Within r2SCAN, Ti3Ru2Sn3 in P-62m is found to have an unscreened Drude ħω_p of 2.81 eV, a minimum unscreened ħω_p over polarizations of 2.48 eV, a lowest bulk plasmon energy of 16.89 eV, a solar absorptance αs (opaque) of 40 %, a daylight transmission at 10 nm thickness of 15 % and a hyperbolic window width of 0.00 eV.
Within r2SCAN, MoZnGa2 in I4/mmm is found to have an unscreened Drude ħω_p of 2.15 eV, a minimum unscreened ħω_p over polarizations of 2.03 eV, a lowest bulk plasmon energy of 16.56 eV, an onset of interband transitions of 0.40 eV, a solar absorptance αs (opaque) of 54 % and a daylight transmission at 10 nm thickness of 19 %.
Within r2SCAN+rVV10, monoclinic In3Ga2Bi4 in C2/m is found to have an unscreened Drude ħω_p of 4.95 eV, a minimum unscreened ħω_p over polarizations of 4.19 eV, a lowest bulk plasmon energy of 13.21 eV, a negative of the ratio of the real to the imaginary part of the permittivity at 633 nm of 0.62, a solar absorptance αs (opaque) of 25 % and a daylight transmission at 10 nm thickness of 12 %.
rhombohedral Sc4CoRhCu2 in R-3m was studied in r2SCAN, where its unscreened Drude ħω_p equals 4.52 eV, its minimum unscreened ħω_p over polarizations equals 4.32 eV, its lowest bulk plasmon energy equals 13.20 eV, its negative of the ratio of the real to the imaginary part of the permittivity at 633 nm equals 0.24, its solar absorptance αs (opaque) equals 42 % and its daylight transmission at 10 nm thickness equals 38 %.
Nb6SnSb in Pm-3 was studied in r2SCAN, where its unscreened Drude ħω_p equals 3.06 eV, its lowest bulk plasmon energy equals 20.29 eV, its solar absorptance αs (opaque) equals 40 %, its daylight transmission at 10 nm thickness equals 17 % and its mean interband ε″ (800–2500 nm) equals 46.
Within r2SCAN, orthorhombic W3Ni2Ir2 in Cmmm is found to have an unscreened Drude ħω_p of 5.24 eV, a minimum unscreened ħω_p over polarizations of 3.10 eV, a lowest bulk plasmon energy of 15.05 eV, a negative of the ratio of the real to the imaginary part of the permittivity at 633 nm of 0.02, a solar absorptance αs (opaque) of 35 % and a daylight transmission at 10 nm thickness of 13 %.
hexagonal EuHgSn in P6_3mc was studied in r2SCAN, where its unscreened Drude ħω_p equals 1.61 eV, its minimum unscreened ħω_p over polarizations equals 1.15 eV, its lowest bulk plasmon energy equals 11.29 eV, its solar absorptance αs (opaque) equals 44 %, its daylight transmission at 10 nm thickness equals 12 % and its hyperbolic window width equals 0.00 eV.
Zr12ZnIn3 in P4/mmm was studied in r2SCAN, where its unscreened Drude ħω_p equals 3.30 eV, its lowest bulk plasmon energy equals 15.89 eV, its negative of the ratio of the real to the imaginary part of the permittivity at 633 nm equals 0.16, its solar absorptance αs (opaque) equals 38 %, its daylight transmission at 10 nm thickness equals 22 % and its hyperbolic window width equals 0.00 eV.